Simulation summary

According to r2SCAN+rVV10, tetragonal Sc2NbSb2 (space group No. 129) has a formation energy per atom of -0.83 eV atom⁻¹.

At the r2SCAN+rVV10 level, tetragonal KRu2As2 (space group No. 139) shows a formation energy per atom of -0.46 eV atom⁻¹.

According to r2SCAN, orthorhombic YFeAsN (space group No. 63) has a formation energy per atom of -0.91 eV atom⁻¹.

At the r2SCAN+rVV10 level, cubic Hg3Tl4 (space group No. 220) shows a formation energy per atom of 0.00 eV atom⁻¹.

At the optB86b-vdW level, triclinic PbHg2I6 (space group No. 1) shows a formation energy per atom of -0.35 eV atom⁻¹.

At the r2SCAN+rVV10 level, tetragonal Cs2TiI4Cl2 (space group No. 139) shows a formation energy per atom of -1.61 eV atom⁻¹.

At the r2SCAN level, NaNdTi2O6 (space group Pmn21) shows a formation energy per atom of -3.29 eV atom⁻¹.

At the PBE+D3(BJ) level, trigonal Zr2SeTe3 (space group No. 156) shows a formation energy per atom of -1.00 eV atom⁻¹.

According to r2SCAN+U, Na2Ti3Cl8 (space group R-3m) has a formation energy per atom of -1.93 eV atom⁻¹.

At the r2SCAN level, triclinic Pd3Zn4 (space group No. 2) shows a formation energy per atom of -0.52 eV atom⁻¹.

At the r2SCAN level, orthorhombic CsGeSi4B (space group No. 40) shows a formation energy per atom of 0.07 eV atom⁻¹.

According to PET-OMat-S (machine-learned potential), tetragonal RuNiGe2 (space group No. 123) has a formation energy per atom of -0.11 eV atom⁻¹.